DFT results

TiCoCu intermetallic [I4mm], +1.6% (001) biaxial strain / r2SCAN / atomic volume: 13 Å^3/atom